Calculated properties

Task: estimate the r²SCAN+rVV10 result for orthorhombic MgHN (Ama2).
Answer: unit cell volume (Z = 4) 113.8 Å³ and volume per atom 9.482 Å³

Task: estimate the GGA-PBE result for tetragonal CsTlF2 (cesium thallium fluoride) (P4/mmm).
Answer: unit cell volume (4 atoms) 105.0 Å³

Q: What does r²SCAN give for tetragonal Au-Na compound AuNa3 (I4/mmm)?
A: The cell volume V is 190.7 Å³ and the number of formula units Z is 2.

Task: estimate the GGA-PBEsol result for orthorhombic gallium orthovanadate (Cmcm).
Answer: unit cell volume 276.6 Å³, number of atoms in the cell 24 and volume per atom 11.53 Å³

Q: What does r²SCAN give for orthorhombic RbKPbBr4 (rubidium potassium lead bromide) (Imma)?
A: The cell volume V (Z = 4) is 1217 Å³.

Q: What does r²SCAN give for CsAsH (C2/m)?
A: The unit-cell volume (Z = 4) is 355.9 Å³ and the volume per atom is 29.66 Å³.

Q: What does MACE-MPA-0 (machine-learned potential) give for tetragonal Ta-Cr-Fe compound Ta2CrFe (P4/mmm)?
A: The unit cell volume (Z = 1) is 58.17 Å³.

Task: estimate the HISS result for orthorhombic Co2Al2SiGe (Imma).
Answer: unit cell volume 325.0 Å³ and number of formula units Z 4

Task: estimate the r²SCAN+rVV10 result for monoclinic C2H7NO3S (P2_1/c).
Answer: volume of the unit cell 455.8 Å³ and number of atoms in the cell 56

Task: estimate the r²SCAN result for tetragonal tellurium(IV) iodide (I4_1/amd).
Answer: unit cell volume (Z = 16) 3646 Å³

Task: estimate the HSE result for HfMoWO9 (P4mm).
Answer: unit cell volume (Z = 1) 179.3 Å³ and volume per atom 14.94 Å³

Q: What does r²SCAN give for CaCrNiAs2 (I-4m2)?
A: The cell volume (10 atoms) is 182.4 Å³.

Q: What does r²SCAN+rVV10 give for trigonal TiZr4S3Se7 (P3m1)?
A: The unit cell volume (15 atoms) is 361.6 Å³.

Q: What does r²SCAN give for monoclinic Ta4Nb2Sn3C3 (tantalum niobium tin carbide) (C2/c)?
A: The unit cell volume (48 atoms) is 756.0 Å³ and the volume per atom is 15.75 Å³.

Q: What does PET-OMat-S+D3(BJ) (machine-learned potential) give for tetragonal K2CdCl2Br2 (I4/mmm)?
A: The volume of the unit cell is 442.0 Å³ and the number of atoms in the cell is 14.

Q: What does GGA-PBEsol give for CuMoN2 (P63/mmc)?
A: The volume of the conventional unit cell is 76.24 Å³ and the number of atoms in the cell is 8.

Task: estimate the SevenNet-l3i5+D3(BJ) (machine-learned potential) result for hexagonal carbon dioxide (P6_222).
Answer: cell volume 74.87 Å³, number of formula units Z 3 and volume per atom 8.319 Å³

Q: What does PET-OMAD-S (machine-learned potential) give for orthorhombic Ba2SiO4 (Pnma)?
A: The unit cell volume (Z = 4) is 440.0 Å³.

Q: What does HSE give for monoclinic Hg3TeS2 (C2)?
A: The unit cell volume is 741.8 Å³, the number of atoms in the cell is 24 and the volume per atom is 30.91 Å³.

Task: estimate the r²SCAN result for zircon-type lutetium(III) phosphate (I4_1/amd).
Answer: volume of the conventional unit cell (Z = 4) 275.0 Å³

Task: estimate the rev-vdW-DF2 result for rhombohedral magnesium telluride (R-3m).
Answer: volume of the conventional unit cell (hexagonal axes) 396.5 Å³, number of formula units Z 6 and volume per atom 33.04 Å³

Task: estimate the PET-OMat-S (machine-learned potential) result for orthorhombic RbNa2AuO2 (rubidium sodium gold oxide) (Pnnm).
Answer: unit cell volume (12 atoms) 237.7 Å³ and volume per atom 19.81 Å³

Q: What does PBE+D3(BJ) give for trigonal W2S3Te (P-3m1)?
A: The volume of the conventional unit cell is 227.8 Å³ and the number of formula units Z is 2.

Q: What does GGA-PBEsol give for monoclinic SrYLuF8 (strontium yttrium lutetium fluoride) (C2/m)?
A: The volume of the unit cell is 562.5 Å³, the number of formula units Z is 4 and the volume per atom is 12.78 Å³.